Calculated properties

According to r2SCAN+rVV10, CaMgTe2 (P4/nmm) has a theoretical density of 4.56 g/cm³, a formation energy with respect to competing phases of 44 meV per atom and an atomisation energy per atom of 3.69 eV per atom. According to PBE, Cs3Al2S4Br (C2/m) has a theoretical density of 2.91 g/cm³, a formation energy with respect to competing phases of 46 meV per atom and an atomisation energy per atom of 3.66 eV per atom. At the r2SCAN level, BaSi2S5 (R-3c) shows a theoretical density of 2.90 g/cm³, a formation energy with respect to competing phases of -28 meV per atom and an atomisation energy per atom of 4.55 eV per atom. According to r2SCAN, Nb4AlGeC2 (P-6m2) has a theoretical density of 7.11 g/cm³, a formation energy with respect to competing phases of 42 meV per atom, an atomisation energy per atom of 6.64 eV per atom and a density of states at the Fermi level of 0.31 per eV per atom. At the vdW-DF-cx level, BiCl2F (Cm) shows a theoretical density of 4.98 g/cm³ and a formation energy with respect to competing phases of 28 meV per atom. According to PBEsol, Ta2WN3 (P-6) has a theoretical density of 14.74 g/cm³, a mean distance to the closest neighbouring atom of 2.064 Å, a lattice parameter a of 5.147 Å, a lattice parameter c of 2.886 Å and an average W-site bond length (6 nearest neighbors) of 2.134 Å. At the r2SCAN level, Ca3Mn3Sn2Ge (P-62m) shows a theoretical density of 4.68 g/cm³, an atomisation energy per atom of 3.40 eV per atom and a density of states at the Fermi level of 0.115 per eV per atom. At the r2SCAN+U+rVV10 level, CaMnO3 (Pnma) shows a theoretical density of 4.64 g/cm³ and a formation energy with respect to competing phases of -2 meV per atom. According to r2SCAN, Gd2NiSi3 (C2221) has a theoretical density of 6.76 g/cm³, an atomisation energy per atom of 5.29 eV per atom and a density of states at the Fermi level of 0.39 per eV per atom. At the r2SCAN level, lithium manganese dioxide (LiMnO2) (I41/a) shows a theoretical density of 4.29 g/cm³, a formation energy with respect to competing phases of 32 meV per atom and an atomisation energy per atom of 4.79 eV per atom. Measurements on LiMnO2 (orthorhombic, Pmmn) find a density of 4.2 g/cm³. At the r2SCAN level, Cs2SbBr6 (Fm-3m) shows a theoretical density of 4.35 g/cm³, a formation energy with respect to competing phases of -21 meV per atom, an atomisation energy per atom of 2.64 eV per atom and a density of states at the Fermi level of 0.45 per eV per atom. At the r2SCAN+rVV10 level, UBiPo (I4/mmm) shows a theoretical density of 11.39 g/cm³, a formation energy with respect to competing phases of 14 meV per atom, an atomisation energy per atom of 4.27 eV per atom and a density of states at the Fermi level of 0.36 per eV per atom. At the r2SCAN level, NaGd2IrS2 (P-3m1) shows a theoretical density of 7.10 g/cm³, a formation energy with respect to competing phases of 156 meV per atom and an atomisation energy per atom of 5.20 eV per atom. According to r2SCAN, Rb2OsTaO6 (P63mc) has a theoretical density of 7.31 g/cm³ and an atomisation energy per atom of 5.55 eV per atom. At the r2SCAN+U level, Na2FeO3 (P-1) shows a theoretical density of 3.84 g/cm³ and a formation energy with respect to competing phases of -4 meV per atom. At the r2SCAN+rVV10 level, AgAl2Te3Br (Cm) shows a theoretical density of 4.63 g/cm³, a formation energy with respect to competing phases of 39 meV per atom and an atomisation energy per atom of 3.36 eV per atom.